Within DFT-r2SCAN, CaAu5(100) (F-43m, no. 216) (outermost layer half a layer of Au, subsurface 2 Au) is found to have an electron work function of 4.7 eV.
Within DFT-HSE06, the (110) surface of MgHf2Zr (P4mm) (4.4 Å film) is found to have an electron work function of 3.7 eV.
The (100) surface of Mo3Al2C (P4132) (ending in half a plane of MoC over Al) was studied in DFT-r2SCAN, where its electron work function equals 4.2 eV.
MgCo2Si(100) (P4/mmm, no. 123) (outermost layer 2 Co, subsurface MgSi) was studied in DFT-r2SCAN, where its electron work function equals 4.5 eV.
Within DFT-r2SCAN, the (11-20) surface of CaMn6GaGe5 (P-6m2) is found to have an electron work function of 3.8 eV.
Within DFT-r2SCAN, A15 Nb3Si(100) (outermost layer Nb2Si, subsurface Nb) is found to have an electron work function of 4.0 eV.
Within r2SCAN+rVV10, Ba5P5I3(100) (C2/m, no. 12) (outermost layer P, subsurface Ba) is found to have an electron work function of 3.0 eV.
Within v2-sregTM, a thin film exposing the (100) face of Au2Cu8Ge (approximately 13 Å thick, indexed in the unit cell of the ordered structure) is found to have an electron work function of 4.9 eV.
Within HISS, TiPd2(001) (I4/mmm, no. 139) (17.2 Å slab) is found to have an electron work function of 4.6 eV.
Within DFT-r2SCAN, Ti3Se3S(10-11) (P63/m, no. 176) is found to have an electron work function of 4.7 eV.
The (101) surface of CoIr (I41/amd) (ending in Co over Ir) was studied in DFT-r2SCAN, where its electron work function equals 4.5 eV.
Within DFT-r2SCAN, ZrSb(210) (P213, no. 198) is found to have an electron work function of 4.4 eV.